crystal & symmetry & theory & result \\
\hline
monoclinic Pt3TiS3Te4Se & Cm & rev-vdW-DF2 & volume of the unit cell 546.9 Å³; number of atoms in the cell 24 \\
Be2SeS & P3m1 & hybrid DFT (HSE06) & volume of the unit cell 62.72 Å³; number of atoms in the cell 4; volume per atom 15.68 Å³ \\
tetragonal AuPt2HfLi2 & P4/mmm & DFT (r2SCAN) & volume of the unit cell 93.36 Å³; number of formula units Z 1 \\
monoclinic YTlRb2Cl6 & P21/c & r²SCAN+rVV10 & volume of the unit cell (Z = 2) 645.2 Å³; volume per atom 32.26 Å³ \\
orthorhombic platinum disulfide & Pnma & DFT (r2SCAN) & volume of the unit cell (Z = 4) 223.8 Å³ \\
monoclinic C35H27N3O2 & C2 & r²SCAN+rVV10 & volume of the unit cell 1294 Å³; number of formula units Z 2; volume per atom 9.660 Å³ \\
triclinic TlLa2NaSe3S & P1 & DFT (PBEsol) & volume of the unit cell (Z = 2) 463.2 Å³; volume per atom 28.95 Å³ \\
monoclinic PtPdSr2P2 & Pc & DFT (r2SCAN) & volume of the unit cell 258.7 Å³; number of atoms in the cell 12; volume per atom 21.56 Å³ \\
trigonal Zn3MgO4 & P3m1 & PBE+D3(BJ) & volume of the unit cell 96.48 Å³; number of formula units Z 1 \\
orthorhombic NaRbS3 & Cmc21 & revTPSS & volume of the unit cell (Z = 4) 572.0 Å³; volume per atom 28.60 Å³ \\
cubic Cu4YMg & F-43m & SevenNet-l3i5 (machine-learned potential) & volume of the unit cell (24 atoms) 376.7 Å³ \\
orthorhombic Hf3GeO8 & Immm & PET-OMat-S+D3(BJ) (machine-learned potential) & volume of the unit cell 283.4 Å³; number of atoms in the cell 24 \\
tetragonal HgNa2O2 & I4/mmm & DFT-LDA & volume of the unit cell 144.4 Å³; number of formula units Z 2 \\
monoclinic AuPd2Mg3H3 & P2/m & DFT (r2SCAN) & volume of the unit cell 110.0 Å³; number of formula units Z 1 \\
tetragonal SrHfO3 & I4/mcm & revPBE & volume of the unit cell 285.3 Å³; number of formula units Z 4 \\
rhombohedral BiSbS3 & R3m & MACE-MPA-0+D3(BJ) (machine-learned potential) & volume of the unit cell (hexagonal axes) 371.6 Å³; number of formula units Z 3 \\
tetragonal Pb2Pt & I4/mcm & DFT (r2SCAN) & volume of the unit cell 286.1 Å³; number of formula units Z 4 \\
orthorhombic HgMg3O4 & Pmm2 & DFT (PBEsol) & volume of the unit cell 101.4 Å³; number of formula units Z 1 \\
monoclinic Sn6AuNi3 & C2/m & PET-OMat-S (machine-learned potential) & volume of the unit cell 409.5 Å³; number of atoms in the cell 20 \\
trigonal Mg5Sc & P-3m1 & DFT (r2SCAN) & volume of the unit cell 136.4 Å³; number of atoms in the cell 6 \\
tetragonal SnSrP & P4/nmm & DFT (r2SCAN) & volume of the unit cell 172.3 Å³; number of atoms in the cell 6 \\
Ni12AlAs3 & P4/mmm & DFT (r2SCAN) & volume of the unit cell 177.9 Å³; number of atoms in the cell 16 \\
hexagonal chromium gallium carbide & P63/mmc & revPBE+D3 & volume of the unit cell (Z = 2) 85.92 Å³ \\
Pd2AgGa & P4/mmm & SevenNet-l3i5 (machine-learned potential) & volume of the unit cell 63.59 Å³; number of atoms in the cell 4 \\
orthorhombic silver(III) oxide & Fdd2 & DFT (r2SCAN) & volume of the unit cell (Z = 8) 500.3 Å³ \\
triclinic Pt4Cr & P-1 & MACE-MPA-0 (machine-learned potential) & volume of the unit cell 75.72 Å³; number of atoms in the cell 5 \\
gamma-indium monoselenide & - & r²SCAN+D4 & volume of the unit cell (hexagonal axes) 357.9 Å³; number of formula units Z 6; volume per atom 29.83 Å³ \\
hexagonal Rh6LaGe4 & P-6m2 & DFT (r2SCAN) & volume of the unit cell 173.5 Å³; number of atoms in the cell 11; volume per atom 15.77 Å³ \\
Fe2NiGa & F-43m & HSEsol & volume of the unit cell (16 atoms) 186.7 Å³ \\
monoclinic TcBa2H7 & Cm & vdW-DF-cx & volume of the unit cell (Z = 2) 277.2 Å³ \\
cubic SnHfO4 & F-43m & PET-OMAD-S+D3(BJ) (machine-learned potential) & volume of the unit cell (24 atoms) 698.0 Å³ \\
tetragonal Sr3Ge2O7 & I4/mmm & hybrid DFT (HSE06) & volume of the unit cell (24 atoms) 290.2 Å³ \\